First-principles data

r²SCAN+rVV10 predicts that LiMg6Ga2AlTe9 (P2/c) has a computed band-gap energy of 0.66 eV.

r²SCAN+rVV10 predicts that monoclinic LiYI<sub>4</sub> (C2/m) has a conduction-band mass along the layers of 0.69 m₀, a DOS effective mass m<sub>d</sub>* of the conduction band of 4.8 m₀, an effective density of states for electrons at T = 300 K of 2.6e+20 per cm³, an energy separation between the two lowest conduction bands of 1.24 eV, an effective hole mass of 1.5 m₀ and an effective mass of holes within the layers of 3.3 m₀.

r²SCAN+rVV10 predicts that Bi3GaS6 (Cmc21) (at 300 K) has a phonon frequency below which 50% of the heat is carried of 28 1/cm and a phonon frequency below which 90% of the heat is carried of 149 1/cm.

mBJ predicts that monoclinic AgZnGaS<sub>3</sub> (Cm) (-1% isotropic strain within the (001) plane) has a conduction-band effective mass of 0.28 m₀.

DFT-r2SCAN predicts that monoclinic Ba<sub>2</sub>SrMoO<sub>6</sub> (P2<sub>1</sub>/c) has a stiffness matrix element C<sub>44</sub> of 27.9 GPa, a stiffness matrix element C<sub>55</sub> of 35.3 GPa, a stiffness matrix element C<sub>66</sub> of 45.7 GPa, a stiffness matrix element C<sub>15</sub> of -9.2 GPa, a stiffness matrix element C<sub>25</sub> of 10.6 GPa and a stiffness matrix element C<sub>35</sub> of -2.9 GPa.

r²SCAN+rVV10 gives the B2 SmRh(110)/orthorhombic SrZrO<sub>3</sub>(001) interface a shortest nearest-neighbor distance across the interface of 2.20 angstrom and an interfacial dipole shift of 0.139 eV.

DFT-r2SCAN gives MnSc2ZrS6 (R3) (at 600 K) a phonon thermal conductivity of 1.5 W/(m K), a lattice thermal conductivity without isotope scattering of 1.5 W/(m K), a lattice contribution to the thermal conductivity with 100 nm grains of 1.3 W/(m K), a lattice contribution to the thermal diffusivity of 0.80 mm²/s, a volumetric heat capacity at constant volume of 1.93 MJ/(m³ K) and a heat-capacity-weighted relative anharmonic linewidth (% of phonon frequency) of 6.3.

DFT (LDA) gives tetragonal Ca<sub>4</sub>AsSbO (I4mm) ((100) biaxial strain, ε<sub>∥</sub> = +1.6%, ε<sub>⊥</sub> = 0) a lowest zone-center optical phonon frequency (negative if imaginary) of 87.19 1/cm.

DFT-r2SCAN predicts that cubic Ni<sub>4</sub>SnSiO<sub>8</sub> (F-43m) (remark: doubtful) has a directional harmonic mean hole mass ⟨1/m<sub>h</sub>*⟩⁻¹ of 1.757 m₀.

DFT-PBEsol predicts that tetragonal V<sub>4</sub>ReCu<sub>3</sub>As<sub>4</sub> (I4mm) has a computed band-gap energy of 0.00 eV.

DFT-r2SCAN gives P replacing S complexed with a vacancy on the Mo sublattice in molybdenite (MoS<sub>2</sub>) (P6<sub>3</sub>/mmc) (remark: P_S–v_Mo(-1) can rearrange into a lower defect; P_S–v_Mo can rearrange into a lower defect) a binding energy of the complex for P<sub>S</sub><sup>-1</sup> + V<sub>Mo</sub><sup>0</sup> -> (P<sub>S</sub>-V<sub>Mo</sub>)<sup>-1</sup> (energy released on pairing) of 1.33 eV.

DFT-r2SCAN gives orthorhombic MgScZr<sub>2</sub>N<sub>4</sub> (Imma) an average QTAIM atomic volume of Mg of 4.9 Å^3, an average QTAIM atomic volume of Sc of 8.9 Å^3, an average QTAIM atomic volume of Zr of 10.8 Å^3 and an average QTAIM atomic volume of N of 14.3 Å^3.

DFT-HSE06 predicts that a vacancy on the O sublattice in orthorhombic perovskite CaZrO<sub>3</sub> (4c site (0.46, 0.25, 0.61)) (remark: further charges may be stable) has a (+2/+1) double donor level above the valence band of 3.72 eV, a (+2/+1) double donor level below the conduction band of 1.94 eV, a (+1/0) donor level above the valence band of 4.60 eV and a (+1/0) donor level below the conduction band of 1.06 eV.

DFT-HSE06 gives Nb on U's site in Na2Ba2UO2S4 (P-1) a (+1/-1) transition level above the valence band of 1.18 eV and a (+1/-1) transition level below the conduction band of 1.38 eV.

DFT-r2SCAN predicts that tetragonal CaTi<sub>4</sub>Rh<sub>5</sub> (P4/mmm) has a reflectivity at 450 nm of 51 %, a reflectivity at 550 nm of 44 %, a reflectivity at 633 nm of 43 % and a reflectivity at 650 nm of 44 %.

DFT-r2SCAN predicts that orthorhombic Na<sub>2</sub>Si<sub>2</sub>O<sub>5</sub> (Pbcn) (at 300 kelvin) has an upper cut-off frequency enclosing 90% of the integrated spectral thermal conductivity κ(ω) for 100 nm grains of 503 1/cm.

r²SCAN + spin-orbit coupling predicts that p-type transport in rhombohedral AgBi(SO<sub>4</sub>)<sub>2</sub> (R-3) has a (S²σ/τ)_max at T = 300 K of 12 ×10¹⁰ W/(m K² s), a (S²σ/τ)_max at T = 600 K of 12 ×10¹⁰ W/(m K² s) and a (S²σ/τ)_max at T = 900 K of 9.6 ×10¹⁰ W/(m K² s).

r²SCAN+rVV10 predicts that monoclinic Sr<sub>6</sub>TeSe<sub>3</sub>S<sub>2</sub> (C2/m) has an energy above hull (E<sub>hull</sub>) of 30 meV atom⁻¹, an E<sub>coh</sub> of 4.70 eV/atom, a ρ of 4.34 g/cm3 and a SOC-corrected formation energy of -2.332 eV/atom.

r²SCAN+U gives orthorhombic LiHgPu<sub>2</sub>O<sub>8</sub> (Cmmm) a Pu local moment of 1.51 μ_B.

HSEsol gives the (100) surface of Sc5CO5 (C2/m) (14.2 Å film) (remark: doubtful: it includes the strain energy of another functional's geometry) a specific surface energy of 2.73 J m-2.

DFT-HSE06 predicts that orthorhombic KTl<sub>2</sub>PO<sub>4</sub> (Pmn2<sub>1</sub>) has a computed min. direct gap of 2.30 eV, a bandgap calculated with spin–orbit coupling (SOC) of 2.01 eV and a computed direct band gap with SOC of 2.23 eV.

DFT-r2SCAN gives orthorhombic La<sub>2</sub>Pt<sub>2</sub>Zn (Immm) a lowest zone-center optical phonon frequency (negative if imaginary) of 71.47 1/cm.

DFT-r2SCAN predicts that Hf4InC2Bi (P-6m2) has an electric field gradient V<sub>zz</sub> at Bi of -43.8 ×10²¹ V/m², an asymmetry parameter η of the Bi EFG tensor of 0.00, a magnitude of e²qQ/h at the Bi site of 447 MHz and a highest ν<sub>NQR</sub>(Bi) of 74.5 MHz.

r²SCAN+rVV10 gives monoclinic HgInIBr<sub>4</sub> (C2/m) a mean energy of the filled iodine 5p states measured from the valence band edge of -1.03 eV, a Br 4p orbital occupancy per atom of 5.4 and a mean energy of the filled bromine 4p states measured from the valence band edge of -1.57 eV.

DD-RSH-CAM predicts that Te vacancy in Sr3Te2S (I4/mmm) (remark: further charges may be stable) has a (+2/+1) double donor level above the valence band of 1.36 eV, a (+2/+1) double donor level below the conduction band of 1.67 eV, a (+1/0) donor level above the valence band of 2.36 eV and a (+1/0) donor level below the conduction band of 0.67 eV.

DFT-r2SCAN gives hexagonal InNb<sub>6</sub>Te<sub>8</sub> (P-6) a density of states at the Fermi level with spin-orbit coupling of 0.36 per eV per atom.

r²SCAN + spin-orbit coupling predicts that monoclinic CuCdAlS<sub>3</sub> (Cm) (remark: The undoped crystal's own electrons and holes change the coefficient by 10 μV/K or more up to 10¹⁸ per cm³ at 900 K, and the second set's often at heavier doping and lower temperature too. Those values hang on the gap, and on giving electrons and holes the same relaxation time. r2SCAN usually makes a gap too narrow. HSE06 gives these bands a gap of 1.93 eV) has a ratio of electrical conductivity to relaxation time at 600 K without doping of 0.00022 ×10¹⁸ per Ω m s and a ratio of electrical conductivity to relaxation time at 900 K without doping of 0.012 ×10¹⁸ per Ω m s.

r²SCAN+rVV10 gives monoclinic BiSb<sub>7</sub>Te<sub>12</sub> (C2/m) an energy cost of exfoliation per unit area (ΔE<sub>exf</sub>) of 19.9 meV/Å², an ionisation energy of a free-standing layer of 5.15 eV, an isolated-layer net areal moment density m/A of 0 μB per nm², a computed bandgap difference ΔE<sub>g</sub> (isolated layer minus bulk crystal) of 0.62 eV and a vacuum level difference across the freestanding monolayer of 0.00 eV.

r²SCAN + spin-orbit coupling predicts that monoclinic Ni<sub>2</sub>Pt (C2/m) has a magnetocrystalline anisotropy coefficient of 4.14 MJ/m³, a magnetocrystalline energy of 0.48 meV per magnetic atom, a μ₀H_K of 16 T, a dimensionless magnetic hardness (κ) of 3.60, a theoretical (BH)_max of 80 kJ/m³ and a spin-only magnetisation of 0.63 T.

r²SCAN+U gives rhombohedral NiMnO<sub>3</sub> (R3c) a net magnetic moment μ of 0.20 μB per atom. In experiments on NiMnO3 (R-3), the saturation moment per atom is 0.088 μB (298 K, room temperature, not ground state).

DFT-r2SCAN predicts that tetragonal Zn<sub>2</sub>InGa<sub>9</sub> (I4<sub>1</sub>/amd) has a Zn 3d orbital occupancy per atom of 9.9, an occupied Zn 3d band center relative to the Fermi level of -7.84 eV, an In 5s orbital occupancy per atom of 1.5, an occupied In 5s band center relative to the Fermi level of -3.75 eV, an In 5p orbital occupancy per atom of 1.2 and an occupied In 5p band center relative to the Fermi level of -4.15 eV.

DFT-r2SCAN predicts that monoclinic Na<sub>2</sub>Cd<sub>2</sub>TeO<sub>6</sub> (C2/m) has an O 2p orbital occupancy per atom of 5.2 and a mean energy of the filled oxygen 2p states measured from the valence band edge of -2.27 eV.